First-principles data

Crystal, Space group, Case, Method, Remark, Result, experimental value
La12Co5Al, C2/m, -, r2SCAN, -, density 6.59 g/cm³, -
hexagonal Be3N2, -, -, r2SCAN+rVV10, -, density 2.71 g/cm³; cohesive energy 5.48 eV/atom, "density 2.71 g/cm³ (β, hexagonal, theoretical (X-ray) density)"
Co3Ga, P4/mmm, -, r2SCAN, -, density 8.89 g/cm³; energy above competing phases 43 meV/atom; cohesive energy 4.32 eV/atom; states at Fermi level 0.72 per eV per atom, -
LiWO3, R3c, -, r2SCAN, -, density 7.64 g/cm³; energy above competing phases 46 meV/atom; cohesive energy 5.89 eV/atom; states at Fermi level 0.27 per eV per atom, -
amorphous Sb25Te75, -, -, r2SCAN+rVV10, a learned potential made the glass, density 5.91 g/cm³, -
LiFeO2, Pna21, -, r2SCAN+U, -, density 3.56 g/cm³; energy above competing phases 12 meV/atom, "LiFeO2 (cubic, Fm-3m): density 4.368 g/cm³ (single crystal)"
CSe2, Cmce, -, rev-vdW-DF2, -, density 3.33 g/cm³; energy above competing phases 741 meV/atom, -
HfSi6, Cmcm, -, r2SCAN, -, density 4.36 g/cm³; energy above competing phases 43 meV/atom; cohesive energy 5.11 eV/atom; states at Fermi level 0.09 per eV per atom, -
IrPtNiAl3, P4mm, -, r2SCAN, -, density 11.04 g/cm³; mean distance to the nearest neighbour 2.552 Å; lattice constant a 2.943 Å; lattice constant c 9.147 Å; mean distance from the Ir site to its 8 nearest neighbours 2.593 Å, -
ordered Ba0.5Ca0.5S, R-3m, -, r2SCAN, -, density 3.594 g/cm³; mean distance to the nearest neighbour 2.982 Å; lattice constant a 4.277 Å; lattice constant c 21.13 Å; mean distance from the S site to its 6 nearest neighbours 3.037 Å, -
ordered Sc0.75Al0.25N, Cmc2_1, -, r2SCAN, -, density 4.07 g/cm³; energy above competing phases 38 meV/atom; cohesive energy 6.36 eV/atom, -
Ni3Ga2Sb4, P21/c, -, r2SCAN+rVV10, -, density 7.93 g/cm³; energy above competing phases 127 meV/atom; cohesive energy 3.71 eV/atom; states at Fermi level 0.29 per eV per atom, -
amorphous FeCoB (atomic ratio Fe:Co:B = 42:34:24), -, -, r2SCAN, a learned potential made the glass, density 7.700 g/cm³; mean coordination 12.225; mean bond length 2.428 Å; formation energy -0.013 eV/atom, -
amorphous FeCoB (atomic ratio Fe:Co:B = 58:7:35), -, -, r2SCAN, a learned potential made the glass, density 7.14 g/cm³, -
Zr32CuC31, Pm-3m, no spin, r2SCAN, -, density 6.58 g/cm³; cohesive energy 7.54 eV/atom; states at Fermi level 0.191 per eV per atom, -
CaV3O6, P21/c, -, r2SCAN+U, -, density 4.45 g/cm³; energy above competing phases 2 meV/atom, -
amorphous Sn14.1In13.4Ga9.7O62.8, -, -, r2SCAN+rVV10, a learned potential made the glass, density 6.412 g/cm³; Young's modulus 116 GPa; mean coordination of the cations 5.52; mean bond length 2.064 Å; formation energy -1.83 eV/atom, -
Ag2HgGeTeSe3, Cm, -, r2SCAN+rVV10, -, density 6.53 g/cm³; energy above competing phases 30 meV/atom; cohesive energy 2.90 eV/atom; states at Fermi level 0.01 per eV per atom, -
amorphous GeSbTeSe (atomic ratio Ge:Sb:Te:Se = 28:31:26:15), -, -, r2SCAN+rVV10, a learned potential made the glass, density 5.585 g/cm³; Young's modulus 28.291 GPa; mean coordination 2.930; mean bond length 2.715 Å; formation energy 0.019 eV/atom, -
Zn2BiSb3, P4_1, -, r2SCAN, -, density 6.07 g/cm³; energy above competing phases 30 meV/atom; cohesive energy 2.19 eV/atom, -
Bi10O12(SeO4)3, C2, -, r2SCAN, -, density 7.86 g/cm³, -
NiGaO3, R3m, -, r2SCAN+U, -, density 5.85 g/cm³; energy above competing phases 166 meV/atom; states at Fermi level 0.28 per eV per atom, -
VOF, Pnma, -, r2SCAN+U, -, density 3.92 g/cm³; energy above competing phases 32 meV/atom, "VOF (rutile, P42/mnm): density 4.41 g/cm³ (X-ray density, X-ray cell)"